Calculated properties

CaCrFeP2 in I-4m2 | r2SCAN | elastic constant (C11) 178 GPa | elastic constant (C12) 15.6 GPa | elastic constant (C13) 33.3 GPa | elastic constant (C33) 64.2 GPa | elastic constant (C44) 41.8 GPa | elastic constant (C66) 55.6 GPa
GaMg3Sr4 in P4/mmm | r2SCAN | elastic constant (C11) 36.4 GPa | elastic constant (C12) 16.0 GPa | elastic constant (C13) 18.4 GPa | elastic constant (C33) 31.5 GPa | elastic constant (C44) 24.9 GPa | elastic constant (C66) 19.9 GPa
Bi2SbTe3Y6 in C2/m | r2SCAN+rVV10 | elastic constant (C11) 147 GPa | elastic constant (C12) 19.8 GPa | elastic constant (C13) 23.8 GPa | elastic constant (C22) 112 GPa | elastic constant (C23) 62.6 GPa | elastic constant (C33) 106 GPa
CaMn3O15Si5Zn in P-1 | r2SCAN+U | elastic constant (C45) -5.5 GPa | elastic constant (C46) -7.1 GPa | elastic constant (C56) 3.5 GPa
Hf3Ti3Al2 in Pmmm | r2SCAN | elastic constant (C11) 153 GPa | elastic constant (C12) 73.6 GPa | elastic constant (C13) 77.9 GPa | elastic constant (C22) 156 GPa | elastic constant (C23) 83.8 GPa | elastic constant (C33) 159 GPa
BaCuS3 in P2_1 | r2SCAN+rVV10 | elastic constant (C11) 80.0 GPa | elastic constant (C12) 24.2 GPa | elastic constant (C13) 41.4 GPa | elastic constant (C22) 69.8 GPa | elastic constant (C23) 40.8 GPa | elastic constant (C33) 64.3 GPa
H9NSi3 in P-1 | r2SCAN+rVV10 | elastic constant (C24) 1.5 GPa | elastic constant (C25) 0.9 GPa | elastic constant (C26) -1.5 GPa | elastic constant (C34) -0.7 GPa | elastic constant (C35) -0.8 GPa | elastic constant (C36) 1.1 GPa
Mg3Rh2Zn4 in C2/m | r2SCAN | elastic constant (C11) 173 GPa | elastic constant (C12) 85.7 GPa | elastic constant (C13) 61.8 GPa | elastic constant (C22) 119 GPa | elastic constant (C23) 97.6 GPa | elastic constant (C33) 143 GPa
GdO12Y7 in I2_12_12_1 | r2SCAN | elastic constant (C11) 220 GPa | elastic constant (C12) 112 GPa | elastic constant (C13) 112 GPa | elastic constant (C22) 220 GPa | elastic constant (C23) 112 GPa | elastic constant (C33) 221 GPa
F6Na2U in P-3 | r2SCAN+U | elastic constant (C11) 110 GPa | elastic constant (C12) 37.8 GPa | elastic constant (C13) 43.4 GPa | elastic constant (C33) 95.3 GPa | elastic constant (C44) 34.6 GPa | elastic constant (C14) 4.4 GPa
MnSe6V3 in R3 | r2SCAN | elastic constant (C11) 128 GPa | elastic constant (C12) 55.2 GPa | elastic constant (C13) 57.6 GPa | elastic constant (C33) 117 GPa | elastic constant (C44) 49.5 GPa | elastic constant (C14) -6.9 GPa
Ag2Ba6Ir in P2_1/c | r2SCAN | elastic constant (C44) 8.1 GPa | elastic constant (C55) 4.1 GPa | elastic constant (C66) 7.3 GPa | elastic constant (C15) -1.5 GPa | elastic constant (C25) 1.5 GPa | elastic constant (C35) -1.8 GPa
GaNiTa4 in I422 | r2SCAN | elastic constant (C11) 333 GPa | elastic constant (C12) 160 GPa | elastic constant (C13) 158 GPa | elastic constant (C33) 320 GPa | elastic constant (C44) 79.9 GPa | elastic constant (C66) 123 GPa
FeC6H2O4N2·2H2O in P-1 | r2SCAN+rVV10 | elastic constant (C24) 2.4 GPa | elastic constant (C25) -8.0 GPa | elastic constant (C26) -8.6 GPa | elastic constant (C34) -16.2 GPa | elastic constant (C35) -41.4 GPa | elastic constant (C36) -4.7 GPa
PbS in Cmcm | r2SCAN+rVV10 (remark: elastically unstable) | elastic constant (C44) 15.8 GPa | elastic constant (C55) 63.0 GPa | elastic constant (C66) -3.2 GPa
CuFeRh in P4/nmm | r2SCAN | elastic constant (C11) 238 GPa | elastic constant (C12) 160 GPa | elastic constant (C13) 173 GPa | elastic constant (C33) 245 GPa | elastic constant (C44) 117 GPa | elastic constant (C66) 131 GPa
Ag2CuIn4 in C2/m | r2SCAN | elastic constant (C11) 85.8 GPa | elastic constant (C12) 59.1 GPa | elastic constant (C13) 63.2 GPa | elastic constant (C22) 88.5 GPa | elastic constant (C23) 48.6 GPa | elastic constant (C33) 92.8 GPa
Ga3GeIr2Sc2 in Cm | r2SCAN | elastic constant (C46) 2.5 GPa
tetragonal CoLa2O4 in I4/mmm | r2SCAN+U | elastic constant (C11) 275 GPa | elastic constant (C12) 71.1 GPa | elastic constant (C13) 102 GPa | elastic constant (C33) 282 GPa | elastic constant (C44) 60.7 GPa | elastic constant (C66) 60.4 GPa
BaCaO4 in P-1 | r2SCAN | elastic constant (C24) 0.8 GPa | elastic constant (C25) -5.8 GPa | elastic constant (C26) 6.5 GPa | elastic constant (C34) -2.6 GPa | elastic constant (C35) 6.4 GPa | elastic constant (C36) 16.4 GPa
Ni5S2Sn in I4/mmm | r2SCAN+rVV10 | elastic constant (C11) 161 GPa | elastic constant (C12) 58.2 GPa | elastic constant (C13) 38.2 GPa | elastic constant (C33) 60.0 GPa | elastic constant (C44) 23.1 GPa | elastic constant (C66) 85.9 GPa
Al2La6Se14Si in P3 | r2SCAN+rVV10 | elastic constant (C15) 2.0 GPa
GaIn3Mg12 in P4/mmm | r2SCAN | elastic constant (C11) 72.5 GPa | elastic constant (C12) 31.8 GPa | elastic constant (C13) 31.4 GPa | elastic constant (C33) 72.5 GPa | elastic constant (C44) 24.2 GPa | elastic constant (C66) 24.8 GPa
As2BeK4 in R-3m | r2SCAN+rVV10 | elastic constant (C11) 33.2 GPa | elastic constant (C12) 11.4 GPa | elastic constant (C13) 7.4 GPa | elastic constant (C33) 47.4 GPa | elastic constant (C44) 4.0 GPa | elastic constant (C14) 1.4 GPa
FeMg14O16Zn in Pmmm | r2SCAN+U | elastic constant (C44) 139 GPa | elastic constant (C55) 139 GPa | elastic constant (C66) 138 GPa
GaPd2Sc in P6_3/mmc | r2SCAN | elastic constant (C11) 193 GPa | elastic constant (C12) 118 GPa | elastic constant (C13) 99.3 GPa | elastic constant (C33) 186 GPa | elastic constant (C44) 30.1 GPa
Zn2TiWO6 in R3 | r2SCAN+U | elastic constant (C15) -16.2 GPa
Cd7MgTe8 in F-43m | r2SCAN+rVV10 | elastic constant (C11) 52.7 GPa | elastic constant (C12) 36.9 GPa | elastic constant (C44) 19.2 GPa
potassium tetrathiovanadate in Pnma | r2SCAN+rVV10 | elastic constant (C44) 9.9 GPa | elastic constant (C55) 10.8 GPa | elastic constant (C66) 11.2 GPa
Ga2NiY8 in C2/m | r2SCAN | elastic constant (C44) 41.1 GPa | elastic constant (C55) 15.7 GPa | elastic constant (C66) 41.1 GPa | elastic constant (C15) 4.1 GPa | elastic constant (C25) 0.1 GPa | elastic constant (C35) -10.8 GPa
Bi3CaO6 in R-3 | r2SCAN | elastic constant (C11) 117 GPa | elastic constant (C12) 39.9 GPa | elastic constant (C13) 78.9 GPa | elastic constant (C33) 188 GPa | elastic constant (C44) 32.4 GPa | elastic constant (C14) 11.1 GPa
AsGe2S3Y6 in C2/m | r2SCAN | elastic constant (C44) 74.6 GPa | elastic constant (C55) 47.5 GPa | elastic constant (C66) 47.5 GPa | elastic constant (C15) 14.2 GPa | elastic constant (C25) -6.0 GPa | elastic constant (C35) -4.4 GPa